SevenNet-l3i5 (machine-learned potential) predicts that CoNiO3 (R3c) has a unit cell volume (hexagonal axes, 30 atoms) of 275.9 Å³.